Simulation summary

The (100) surface of forsterite (Mg2SiO4) in Pnma was studied in r²SCAN, where its γ_surf equals 1.20 J/m^2.

Within r²SCAN, the (310) surface of LuRh3B in Pm-3m is found to have a γ_surf of 2.43 J/m^2.

Within rev-vdW-DF2, RuCuZn2(110) surface in Fm-3m (film thickness 8.3 Å) (remark: doubtful: it includes the strain energy of another functional's geometry) is found to have a γ_surf of 1.58 J/m^2.

HfZr2C3(10-1) surface in C2/m was studied in r²SCAN, where its γ_surf equals 1.77 J/m^2.

A (100) slab of MgSiAs2 (magnesium silicon arsenide) in Pna2_1 was studied in r²SCAN, where its γ_surf equals 0.66 J/m^2.

Within r²SCAN, Ta4MoFe(110) surface in P4/mmm is found to have a γ_surf of 2.79 J/m^2.

Within r²SCAN, ZrTaO4(010) surface in P2_1/c is found to have a γ_surf of 0.92 J/m^2.

Within r2SCAN+SOC, the (010) surface of Cs2ZnSi in Cmcm (19.4 Å film) (remark: doubtful: it includes the strain energy of another functional's geometry) is found to have a γ_surf of 0.39 J/m^2.

Within vdW-DF-cx, the (010) surface of MgCd4Se5 in Cm (8.6 Å film) (remark: doubtful: it includes the strain energy of another functional's geometry) is found to have a γ_surf of 0.48 J/m^2.

Within r²SCAN, the (10-14) surface of BaSr(CN2)2 in R-3m is found to have a γ_surf of 0.30 J/m^2.

Within r²SCAN, Hf2ZrC2(001) surface in C2/m is found to have a γ_surf of 2.53 J/m^2.

Y6In3O2(001) surface in I4/mmm was studied in r²SCAN, where its γ_surf equals 0.70 J/m^2.